Crystal  Symmetry  Case  Theory  Remark  Result
Si₂Se  Cmcm  n-type carriers  r2SCAN + spin-orbit coupling  The undoped crystal's own electrons and holes change the coefficient by 10 μV/K or more up to 10¹⁹ per cm³ at 300 K, up to 10¹⁹ at 600 K and up to 10²⁰ at 900 K, and the second set's often at heavier doping and lower temperature too. Those values hang on the gap, and on giving electrons and holes the same relaxation time. r2SCAN usually makes a gap too narrow. HSE06 gives these bands a gap of 0.50 eV  Seebeck coefficient at 600 K (doping 1e+18 per cm³) -26 μV/K; Seebeck coefficient at 600 K (doping 1e+19 per cm³) -73 μV/K; Seebeck coefficient at 600 K (doping 1e+20 per cm³) -122 μV/K
CuErBaS₃  Cmcm  -  r2SCAN  -  mean on site force constant (Ba) 68 N/m; mean on site force constant (Er) 138 N/m; mean on site force constant (Cu) 62 N/m; mean on site force constant (S) 111 N/m
Ca₄As₂HBr  R3̄m  -  PBEsol+D3  -  hole mass (harmonic mean over directions) 0.611 m_e; shear modulus (Hill average) 20.92 GPa; Young's modulus (Hill average) 52.59 GPa; elastic constant C11 73.13 GPa; elastic constant C12 29.07 GPa
melt-quenched amorphous (La₂O₃)₀.₂₀₁(GeO₂)₀.₃₅₁(TiO₂)₀.₃₅₁(Ta₂O₅)₀.₀₉₇  -  -  r2SCAN+rVV10  a learned potential made the glass  Cahill-Pohl minimum thermal conductivity at 300 K 0.87 W/(m K); Cahill-Pohl minimum thermal conductivity at high temperature 0.96 W/(m K); longitudinal speed of sound 4.84 km/s; transverse speed of sound 2.49 km/s
PbPtSe3  P21/m  -  r2SCAN+rVV10  -  shear modulus 18 GPa; Young's modulus 47 GPa
Ba3ZrRuO7  I4mm  (103) surface, ending in O over Ba and ZrO and, on the other side, ending in O over RuO  r2SCAN  -  mean surface energy 1.28 J/m²; mean tensile surface stress averaged over directions 0.6 N/m
C₃₀H₁₈N₆  P1̄  -  r2SCAN+rVV10  -  energy above hull 278 meV/atom; cohesive energy 5.48 eV/atom; density 1.45 g/cm³
GaNi₂Si  P4/mmm  -  r2SCAN  -  states at the Fermi level per eV per atom of its element (Ni 3d) 0.22; states at the Fermi level per eV per atom of its element (Ga 4s) 0.065; states at the Fermi level per eV per atom of its element (Ga 4p) 0.16; states at the Fermi level per eV per atom of its element (Si 3p) 0.13